- SnWO4 (tin tungsten oxide) (Pnna, no. 52), temperature: 900, bands: hse06, carriers: electrons, doping: 19: phonons at Γ and the response to a field (r²SCAN+U) effective polar-mode energy E_po 56 meV